| Compound | Space group | Functional | Result |
|---|---|---|---|
| Ga7P2Bi3Sb2 | R3m, #160 | PET-MAD-S 1.6 (machine-learned potential) | volume of the conventional unit cell (hexagonal axes) 1159 Å³; number of formula units Z 3 |
| CZTS (Cu2ZnSnS4) | Ama2, #40 | r²SCAN | volume of the conventional unit cell 634.4 Å³; number of atoms in the cell 32 |
| NaScSe2 | P-3m1, #164 | r²SCAN | volume of the conventional unit cell 92.78 Å³; number of formula units Z 1 |
| Ni6CuAu | P2/m | N12 | volume of the conventional unit cell 92.13 Å³; number of formula units Z 1 |
| PtNiGeSi | P21, #4 | PET-OMat-S (machine-learned potential) | volume of the conventional unit cell (Z = 2) 115.3 Å³ |
| Si2N2O | Cmc21 | MACE-MPA-0 (machine-learned potential) | volume of the conventional unit cell (Z = 4) 243.9 Å³; volume per atom 12.20 Å³ |
| C14 WBe2 | P63/mmc | r²SCAN | volume of the conventional unit cell 124.7 Å³; number of formula units Z 4 |
| InGaO3 | Cm, #8 | LDA | volume of the conventional unit cell (Z = 4) 235.3 Å³; volume per atom 11.77 Å³ |
| L10 NbIr | - | revTPSS | volume of the conventional unit cell (Z = 1) 31.22 Å³; volume per atom 15.61 Å³ |
| NiScIO6 | P-31c, #163 | r²SCAN | volume of the conventional unit cell (Z = 2) 203.2 Å³; volume per atom 11.29 Å³ |
| HgSnSTe | C2/m, #12 | LDA | volume of the conventional unit cell 395.0 Å³; number of formula units Z 4 |
| ScTiRh2 | P4/mmm, #123 | r²SCAN | volume of the conventional unit cell 63.18 Å³; number of formula units Z 1 |
| NiBSb2 | Cmcm, #63 | r²SCAN+rVV10 | volume of the conventional unit cell 284.6 Å³; number of formula units Z 4; volume per atom 17.79 Å³ |
| Zr4Fe4Ge7 | I4/mmm, #139 | r²SCAN | volume of the conventional unit cell 942.6 Å³; number of formula units Z 4 |
| SnI4 | P-43m | r²SCAN+D3(BJ) | volume of the conventional unit cell 233.1 Å³; number of atoms in the cell 5; volume per atom 46.63 Å³ |
| MgPdCuGa | F-43m, #216 | GGA-PBEsol | volume of the conventional unit cell 228.2 Å³; number of atoms in the cell 16 |